Simulation summary

Formula  Space group  System  Functional  Remark  Result
barium borate  #167  300 K  r²SCAN  -  cubic forces at classical thermal displacements percent of harmonic 13
CrMnFe2N  P4/mmm  -  r²SCAN  -  unscreened plasma energy of free electrons 3.75 eV; least unscreened plasma energy over polarisations 3.35 eV; lowest plasmon 12.72 eV; sunlight absorbed by an opaque piece 48 %; daylight through a 10 nm film 23 %; width of hyperbolic range 0.00 eV
wolframite-type ScTaO4  P2/c  -  Boltzmann equation in r2SCAN  -  share of the lattice thermal conductivity that is tunnelling between modes at 300 K by the Boltzmann equation in r2SCAN 4.00 %; ratio of the best direction's lattice thermal conductivity to the worst's at 300 K by the Boltzmann equation in r2SCAN 1.76; lattice thermal conductivity in its worst direction at 300 K by the Boltzmann equation in r2SCAN 6.75 W/(m K); mean width of the phonons, as a share of their frequency, at 300 K by the Boltzmann equation in r2SCAN 1.60 %; mean lattice thermal conductivity at 300 K by the Boltzmann equation in r2SCAN 9.46 W/(m K); mean lattice thermal conductivity in r2SCAN at 300 K in grains of 20 nm 4.01 W/(m K)
Bi2ZrO5  #62  -  r2SCAN shifted to the HSE06 gap + spin-orbit coupling  -  theoretical onset above band gap 0.63 eV; onset of direct absorption at 10 per μm 3.15 eV; direct absorption at 589 nm 0.013 per μm; efficiency of an ideal solar cell 0.5 μm thick by direct absorption 9.0 %
CrTi(PO4)2  P1  -  r2SCAN+U  -  formation energy -2.64 eV/atom
CaV0.25Al1.75O4  Pnma  random alloy  r2SCAN+U  -  mean sizes of spin moments in atomic spheres (V) 1.50 μB
Ac2AgP2O  #12  -  r²SCAN  -  energy above hull 2 meV/atom; cohesive energy 5.11 eV/atom; density 7.64 g/cm³; formation energy with spin-orbit coupling -1.849 eV/atom
Pt5Si3  Pbam  (130) surface  r²SCAN  -  surface energy 1.32 J/m2
Li8Sb  #164  -  r²SCAN  -  shear modulus 16 GPa; Young's modulus 37 GPa
Pd5In2Al  #55  -  r²SCAN  -  interband ε2 (0.5 eV) 88; interband ε2 (0.75 eV) 91; interband ε2 (1 eV) 47; interband ε2 (1.25 eV) 31; interband ε2 (1.5 eV) 19; interband ε2 (2 eV) 12
Na2LiMgB6C6  P312  -  r²SCAN  -  magnetic moment 0.00 μB/atom
Y2Pd3AgGe4  #115  -  r²SCAN  -  interband ε2 (3 eV) 9.8; interband ε2 (5 eV) 7.3
Mg2CdBe2Te5  #9  -  r2SCAN+rVV10  -  shear modulus 20 GPa; Young's modulus 53 GPa
Mg3HgTe4  #215  missing Mg atom (V_Mg)  r2SCAN+rVV10 with HSE06 band edges  further charges may be stable  zero phonon line (electron capture at charge -1) 0.91 eV; relaxation energy (electron capture at charge -1) 0.53 eV; mean phonon energy (electron capture at charge -1) 17 meV; lower bound on the Huang Rhys factor (electron capture at charge -1) 31.0; classical barrier to nonradiative capture (electron capture at charge -1) 0.07 eV
Zr3SnP  #63  119Sn nuclear gamma resonance (NGR) spectrum  r²SCAN  -  isomer shift against CaSnO3 or SnO2 (Sn) 1.72 mm/s; quadrupole splitting (Sn) 0.23 mm/s; field gradient Vzz (Sn) -2.76 ×10²¹ V/m²; field gradient's asymmetry (Sn) 0.26
Nb3Mo3Pt2  #155  -  SevenNet-l3i5 (machine-learned potential)  -  shear modulus (Hill average) 67.54 GPa; Young's modulus (Hill average) 184.6 GPa; elastic constant C11 314.8 GPa; elastic constant C12 173.9 GPa; elastic constant C13 200.5 GPa; elastic constant C33 291.2 GPa
NbMo4Ir5  #123  193Ir nuclear gamma resonance (NGR) spectrum  r²SCAN  -  mean isomer shift against Ir metal 1.03 mm/s
K3LiZn2F9  #164  -  r²SCAN  -  mean Bader basin volume (K) 17.1 Å³; mean Bader basin volume (Li) 3.0 Å³; mean Bader basin volume (Zn) 7.7 Å³; mean Bader basin volume (F) 13.4 Å³
monoclinic HfZrO4(102) [ferroelectric hafnia (210)]/RuP2(010)  -  -  r2SCAN+rVV10  -  work of separation 1.27 J/m²; shortest distance across 2.25 Å; interface dipole -0.39 eV
silver indium molybdate  #164  -  r²SCAN  -  energy above hull 27 meV/atom; cohesive energy 5.08 eV/atom; density 4.70 g/cm³
Hf3Ti2In4  #12  -  r²SCAN  -  shear modulus 45.0 GPa; Young's modulus 118 GPa; Poisson ratio 0.31; density 9.74 g/cm³; hydrostatic bulk modulus 103 GPa; universal anisotropy index 3.1
TiNbMo2Al12  #139  neutral Mo antisite on the Al site (Mo_Al) (next to 8 Al, 2 Nb and 2 Ti), 32-site supercell, all Δμ = 0 relative to the elemental phases  r²SCAN  -  formation energy 1.60 eV
langasite-type La3Zn3SbSi2O14  -  -  r²SCAN  -  refractive indices for light polarised (across c) 1.896; refractive indices for light polarised (along c) 1.887
NaBr·2H2O  #14  -  r2SCAN + spin-orbit coupling  -  valence spin splitting 0.00 meV; valence spin splitting coefficient α 0.00 eV Å; conduction spin splitting 0.00 meV; conduction spin splitting coefficient α 0.00 eV Å